Simulation summary

[r2SCAN+rVV10] NSr6Zn (C2/m): exfoliation energy E_exf with the layer frozen at its bulk geometry = 52.8 meV/Å², layer-to-layer distance in the crystal = 6.05 Å, shortest distance between atoms in adjacent layers = 4.25 Å